Crystal & Method & Remark & Harmonic specific heat at 100 K [J g⁻¹ K⁻¹] & Harmonic specific heat at 150 K [J g⁻¹ K⁻¹] & Harmonic specific heat at 200 K [J g⁻¹ K⁻¹] & Harmonic specific heat at 250 K [J g⁻¹ K⁻¹] & Harmonic specific heat at 300 K [J g⁻¹ K⁻¹] & Harmonic specific heat at 400 K [J g⁻¹ K⁻¹] \\
\hline
amorphous silicon lanthanum aluminum oxynitride (Si0.83La0.1Al0.07O0.555N0.906) & r²SCAN+rVV10 & a learned potential made the glass & 0.177 & 0.303 & 0.417 & 0.515 & 0.597 & 0.720 \\